First-principles data

formula & space group & theory & enthalpy of formation [eV atom⁻¹] \\
\hline
orthorhombic InSc$_{3}$YN$_{5}$ & Imm2, #44 & r²SCAN & -1.65 \\